Computed values

Formula  Space group  Method  Result
Lu4N2S3  C2/m  DFT-r2SCAN  unit-cell volume 354.1 Å³; number of atoms in the cell 18
CdCu2GeSe2Te2  P1, triclinic  DFT-PBEsol  unit-cell volume (Z = 1) 202.0 Å³
AlInSe2  P-1, triclinic  DFT-r2SCAN  unit-cell volume (8 atoms) 224.6 Å³
Zn3Au2CuPd6  Cmmm, orthorhombic  DFT-HSE06  unit-cell volume (Z = 2) 355.6 Å³; volume per atom 14.82 Å³
WMoTi2Si8  C222, orthorhombic  optB88-vdW  unit-cell volume 341.4 Å³; number of formula units Z 2
Pd3MnB2C2  P-6m2, hexagonal  SevenNet-l3i5 (machine-learned potential)  unit-cell volume 86.20 Å³; number of atoms in the cell 8
cesium magnesium bromide  Pm-3m, cubic  DFT-r2SCAN  unit-cell volume (5 atoms) 156.6 Å³; volume per atom 31.33 Å³
TiPa2Na3Se6  C2/m, monoclinic  DFT-r2SCAN  unit-cell volume (Z = 2) 592.3 Å³; volume per atom 24.68 Å³